| Crystal | Space group | Method | g(EF) [per eV per atom] |
|---|---|---|---|
| SrMgNi2In4 | Amm2 | r2SCAN | 0.39 |
| MoRhPt4 | C2/m | r2SCAN | 1.20 |